DFT results

TiMnSi (Pnma), double counting: fixed, bands: pbesol, kelvin: 600 by PBEsol+DMFT at 600 K with a fixed double counting, paramagnetic => DMFT-calculated electronic gap of the paramagnet 0.0 eV, long-time local moment from DMFT 1.69 μB, DMFT instantaneous local magnetic moment 2.51 μB
molybdenite (moly disulfide) (P63/mmc), phosphorus-vacancy pair (P_S–V_Mo) by HSE (remark: P_S–v_Mo(-3) may not be converged; P_S–v_Mo can rearrange into a lower defect) => total magnetic moment in charge state -3 0 μB